First-principles data

When Y$_2$CoIr$_3$Ga$_4$ (P-4m2) is calculated with r2SCAN meta-GGA, the elastic modulus c$_{11}$ is 187 GPa, the elastic modulus c$_{12}$ is 97.5 GPa, the elastic modulus c$_{13}$ is 133 GPa, the elastic modulus c$_{33}$ is 185 GPa, the elastic modulus c$_{44}$ is 30.5 GPa and the elastic modulus c$_{66}$ is 32.8 GPa.

When Co$_6$RhPt (P-6m2) is calculated with PBEsol+DMFT at 600 K with a fixed double counting, paramagnetic, the PM-state E$_{gap}$ (DMFT) is 0.0 eV, the DMFT quasiparticle mass enhancement m*/m$_b$ is 2.20, the coefficient of the T-linear electronic heat capacity per formula unit in DMFT is 128.0 mJ/(mol K²), the largest instantaneous local magnetic moment along one axis from DMFT is 1.67 Bohr magnetons and the largest persistent on-site moment along one axis in the paramagnetic DMFT solution is 0.90 Bohr magnetons.

We ran r²SCAN+rVV10 on Fm-3m CaO(100) on Pm-3m PbTiO3(100) and found that its ideal work of separation is 1.27 J/m^2, its minimum interfacial distance is 2.05 Å and its interface dipole potential step ΔV is -2.28 eV.

We ran r2SCAN meta-GGA on H-LaBO$_3$ (P2$_1$/m) and found that its K/G is 2.46, its longitudinal wave speed c$_L$ is 5.78 km s⁻¹, its shear sound velocity is 2.96 km s⁻¹, its average acoustic velocity is 3.32 km s⁻¹, its Θ$_D$ is 422 K and its κ$_{ph}$,min is 1.2 W m⁻¹ K⁻¹.

We ran r2SCAN meta-GGA on Ta$_4$W$_3$Al (Pmmm) and found that its unscreened free-electron (Drude) plasma energy is 4.01 eV, its lowest bare plasma energy over all polarisations is 3.32 eV, its energy of the lowest plasmon mode is 22.65 eV, its plasmonic figure of merit −ε′/ε″ at 633 nm is 0.04, its solar absorptance of an opaque sample is 40 % and its visible transmittance T$_{vis}$ at a film thickness of 10 nm is 16 %.

When MnCoPtAu (Pmmm) is calculated with GGA-PBEsol (remark: not the ground state), the longitudinal sound speed in the polycrystalline material is 4.509 km s⁻¹, the aggregate shear-wave velocity V$_S$ is 2.397 km s⁻¹ and the θ$_D$ from the mean sound velocity is 331.8 K.

We ran r²SCAN+U on Li2UF6 (P-31m) and found that its electron DOS effective mass is 31 m_0, its 300 K effective density of conduction-band states N$_C$ is 4.4e+21 cm^-3, its ΔE to next CB (same spin) is 0.00 eV, its absolute energy difference between the majority- and minority-spin conduction band edges is 0.68 eV, its valence band DOS mass is 25 m_0 and its N$_V$ (300 K) is 3.1e+21 cm^-3.

When V$_5$Ge$_3$C (P6$_3$/mcm) is calculated with r2SCAN meta-GGA, the net magnetization is 0.00 μ_B/atom.

When Pt(111) on CaWO4(001) (scheelite structure) is calculated with r²SCAN+rVV10 (remark: this method failed a lab check: a work of adhesion's change between two substrates), the ideal work of separation is 0.64 J/m^2, the work of adhesion (capped at twice the metal surface energy) is 0.64 J/m^2 and the wetting angle is 134 degrees.

We ran HSE06 hybrid DFT on a Ge$_\text{Al}$ center in glassy LaAlO (atomic ratio La:Al:O = 20:20:60) (avg. over sites) (remark: this method failed its lab check; a learned potential made the glass) and found that its (0/+) level relative to the valence band maximum is 4.43 eV, its (0/+) level's depth below the conduction band minimum is 0.84 eV, its (−/0) level relative to the valence band maximum is 2.78 eV, its (−/0) level's depth below the conduction band minimum is 2.49 eV, its (−/+) level relative to the valence band maximum is 3.61 eV and its (−/+) level's depth below the conduction band minimum is 1.66 eV.

When TiSiO$_4$ (P2/c) is calculated with BEEF-vdW, the electron effective mass is 1.75 m_0.

We ran r2SCAN meta-GGA on BaMgPd2In4 (Amm2) and found that its indium 5p occupation number per atom is 2.3 and its normalized first moment of the occupied In 5p projected density of states about E$_F$ is -2.74 eV.

We ran r2SCAN meta-GGA on CaAu$_2$Al (P6$_3$/mmc) and found that its N(E$_F$) including spin-orbit coupling is 0.36 per eV per atom.

We ran r2SCAN meta-GGA on K$_3$Ac$_2$PuO$_6$ (C2/m) and found that its E$_{hull}$ is 31 meV/atom, its cohesion energy is 5.24 eV/atom, its density is 6.57 g/cc and its formation energy per atom including spin-orbit coupling is -2.742 eV/atom.

We ran r²SCAN+rVV10 shifted to the HSE06 gap on GeAtBr (P3m1) and found that its calculated excess of the optical onset over the energy gap is 0.26 eV, its threshold energy for direct absorption of 10 per micrometer is 2.93 eV, its α$_{dir}$(589 nm) is 0.00 per μm and its theoretical maximum power conversion efficiency of a 0.5 μm thick solar cell from direct absorption is 10.6 %.

We ran r2SCAN meta-GGA on TiTa$_5$Nb$_4$ (P4/mmm) and found that its volume scaling exponent of the magnetic moment is 4.54 and its bulk modulus is 175 GPa.

We ran r²SCAN with HSE06 band edges on ScAg on GaN(000-1) (remark: this method failed its lab check) and found that its electron barrier height is 0.65 eV and its hole barrier height is 2.50 eV.

When K$_3$MgCdBiO$_6$ (C2) is calculated with HSEsol, the K$_0$ is 93 GPa.

We ran HSE06 hybrid DFT on CsCoPuSe$_3$ (Cmcm) and found that its calculated E$_g$ is 0.45 eV.

When Li$_2$S (110) on CuGaSe$_2$ (103), lattice match 4 is calculated with r²SCAN+rVV10, the ideal work of separation is 0.516 J/m^2, the minimum interfacial distance is 2.19 Å and the interface dipole potential step ΔV is -1.17 eV.

We ran r2SCAN meta-GGA on Cu2HgSnSeS3 (Cm, No. 8) (calculated at 300 K) and found that its κ$_L$ along a is 1.9 W m⁻¹ K⁻¹, its LTC along the b-axis is 2.0 W m⁻¹ K⁻¹ and its κ$_L$,c is 1.6 W m⁻¹ K⁻¹.

We ran HSE06 hybrid DFT on a (1 0 0)-oriented Co$_3$PtPd$_2$ surface (C2/m) (21.9-Å-thick slab) and found that its net magnetization is 1.24 μ_B/atom.

When CaYIn$_4$ (Pmmm) is calculated with r2SCAN meta-GGA, the free-carrier plasma frequency is 4.65 eV, the Fermi-surface rms average of v$_F$ is 6.95 ×10⁵ m/s, the product of resistivity and mean free path is 16.6 ×10⁻¹⁶ Ω m², the minimum plasma frequency is 4.20 eV, the highest plasma frequency ω$_p$ in any direction is 5.26 eV and the product of bulk resistivity and mean free path (ρ$_{0λ}$) along the optimal axis is 13.5 ×10⁻¹⁶ Ω m².

When La$_2$Cu$_5$Ga (Cmcm) is calculated with r2SCAN meta-GGA, the imaginary part of the interband dielectric function at 3 eV is 11 and the imaginary part of the interband dielectric function at 5 eV is 6.0.